compound  symmetry  functional  largest longitudinal piezoelectric stress coefficient [C/m²]  largest longitudinal piezoelectric strain coefficient [pC/N]  largest longitudinal piezoelectric voltage coefficient [mV m/N]  largest piezoelectric shear coefficient [pC/N]  hydrostatic piezoelectric coefficient [pC/N]  largest coupling of a longitudinal thickness vibration [%]
ZrIrSb  F-43m  r²SCAN  0.29  1.8  9.9  3.2  0.0  0.2
Rb2Ba2FeNb3O12  R3m, no. 160  PBEsol+U  12.02  93.1  30.1  175.1  42.9  27.0